When hexagonal Cs₃AuSe (P6₃/mmc) is calculated with r2SCAN, the unit cell volume (Z = 2) is 553.7 Å³.
When tetragonal KSr₃N₈ (P4/nmm) is calculated with r2SCAN+rVV10, the unit cell volume is 375.4 Å³ and the number of atoms in the cell is 24.
When tetragonal Pd₅ZnP (P4/mmm) is calculated with r2SCAN+D3(BJ)-ATM, the unit cell volume is 102.1 Å³ and the number of atoms in the cell is 7.
When monoclinic Fr₅NpO₆ (C2/m) is calculated with r2SCAN+rVV10, the unit cell volume (24 atoms) is 587.5 Å³ and the volume per atom is 24.48 Å³.
We ran PET-OMat-S (machine-learned potential) on tetragonal Zr₄CuPdAs₆ (I4̄2m) and found that its unit cell volume is 454.9 Å³ and its number of atoms in the cell is 24.
When GaNbO4 (P21212) is calculated with MS1, the unit cell volume is 131.7 Å³ and the number of atoms in the cell is 12.
We ran r2SCAN+D4 on orthorhombic (Cl₂)₂·H₂O (Fdd2) and found that its unit cell volume (56 atoms) is 1101 Å³.
When PdAu2Zn (I-4m2) is calculated with r2SCAN, the unit cell volume is 126.9 Å³ and the number of atoms in the cell is 8.
When Lu2CdS4 (Fd-3m) is calculated with CHGNet 0.3.0 (machine-learned potential), the unit cell volume (56 atoms) is 1376 Å³ and the volume per atom is 24.57 Å³.
When monoclinic In₂BiSbSe₄ (P2/m) is calculated with vdW-DF2, the unit cell volume (Z = 1) is 259.6 Å³.
When tetragonal Mn₂Zr₂CGe₂ (I4/mmm) is calculated with r2SCAN (remark: doubtful), the unit cell volume is 218.2 Å³ and the number of formula units Z is 2.
We ran RPBE on cubic Ba₃GeS₄ (Pm3̄m) and found that its unit cell volume (8 atoms) is 256.9 Å³.
When dolomite-type BaB₂TiO₆ (R3̄) is calculated with HSE06, the unit cell volume (hexagonal axes, Z = 3) is 362.1 Å³.
When orthorhombic tantalum phosphide (Cmcm) is calculated with AM05, the unit cell volume is 118.0 Å³ and the number of formula units Z is 4.
When trigonal MgAl₂Se₄ (P3m1) is calculated with r2SCAN, the unit cell volume is 493.9 Å³ and the number of atoms in the cell is 21.
When orthorhombic NbTa₂Mo₃ (Amm2) is calculated with HSE06, the unit cell volume (Z = 2) is 198.5 Å³.